When FrCrTe2 (space group R3m) is calculated with r2SCAN+rVV10, the unit cell volume (hexagonal axes, Z = 3) is 395.3 Å³.

When BaCa2Mn2O7 (space group Cmcm) is calculated with PBE+U, the unit cell volume is 585.6 Å³, the number of formula units Z is 4 and the volume per atom is 12.20 Å³.

When KSn2AsBr2 (space group P-6m2) is calculated with PBE, the volume of the conventional unit cell is 191.8 Å³, the number of formula units Z is 1 and the volume per atom is 31.96 Å³.

When InAsAl2P4 (space group P3m1) is calculated with PET-MAD-S 1.6 (machine-learned potential), the conventional cell volume is 177.8 Å³ and the number of formula units Z is 1.

We ran r²SCAN on Sc8Te3Se5 (space group Imm2) and found that its volume of the conventional unit cell is 717.5 Å³ and its number of formula units Z is 2.

When NH4AlGeO4 (space group Pna21) is calculated with r²SCAN, the unit-cell volume is 451.4 Å³ and the number of formula units Z is 4.

When Sr3Pt2 (space group R-3) is calculated with r²SCAN, the unit cell volume (hexagonal axes, 45 atoms) is 1339 Å³.

When C6H2Cl2O4 (space group P21/c) is calculated with HSE06+D3, the cell volume V is 356.1 Å³ and the number of formula units Z is 2.

When CdHfO3 (space group R3c) is calculated with r²SCAN, the cell volume V (hexagonal axes) is 382.8 Å³ and the number of atoms in the cell is 30.

When CaC2 (space group I4/mmm) is calculated with optB88-vdW, the unit cell volume (6 atoms) is 94.14 Å³.

When Co3PdPtNi3 (space group Fmmm) is calculated with PBEsol, the cell volume V is 745.0 Å³ and the number of formula units Z is 8.

We ran r²SCAN on Al2Ti2GeO9 (space group R-3c) and found that its volume of the unit cell (hexagonal axes, Z = 6) is 783.7 Å³ and its volume per atom is 9.330 Å³.

We ran r2SCAN+rVV10 on C7H3Br2N (space group C2/m) and found that its unit cell volume (Z = 8) is 1452 Å³.

We ran SevenNet-l3i5+D3(BJ) (machine-learned potential) on C16H8S3 (space group P212121) and found that its unit cell volume is 1142 Å³ and its number of atoms in the cell is 108.

When ZrSe3 (space group P21/m) is calculated with rVV10, the volume of the unit cell is 198.4 Å³, the number of atoms in the cell is 8 and the volume per atom is 24.80 Å³.

We ran r²SCAN on LuThPt (space group Fmmm) and found that its unit-cell volume (24 atoms) is 612.0 Å³.